DFT results

| formula | symmetry | functional | bulk modulus [GPa] |
|---|---|---|---|
| Al2GeS | I-42d | r²SCAN | 69 |
| Er<sub>2</sub>(C<sub>2</sub>O<sub>4</sub>)(HPO<sub>3</sub>)<sub>2</sub>·4H<sub>2</sub>O | P-1 | r²SCAN | 52 |
| Fe<sub>6</sub>MnNi<sub>7</sub> | P4/mmm | GGA-PBEsol | 212 |
| BaO<sub>6</sub>SbTa | P312 | HSE | 95 |
| Nb2TiMo | C2/m | GGA-PBEsol | 186 |
| Nb<sub>2</sub>Ni<sub>4</sub>O<sub>9</sub> | Pbcn | r²SCAN+U | 180 |
| SrMnCr2O8 | P-3m1 | r²SCAN+U | 67 |
| Lu<sub>6</sub>N<sub>3</sub>OS<sub>2</sub> | C2/m | GGA-PBEsol | 149 |
| caesium hexafluorocobaltate(IV) (Cs<sub>2</sub>CoF<sub>6</sub>) | Fm-3m | r²SCAN+U | 19 |
| Co<sub>2</sub>Ge<sub>2</sub>Zr | I4/mmm | r²SCAN | 158 |
| AlC<sub>3</sub>Zr<sub>4</sub> | P6<sub>3</sub>/mmc | r²SCAN | 163 |
| CeS<sub>4</sub>Th | P4/mmm | r²SCAN | 87 |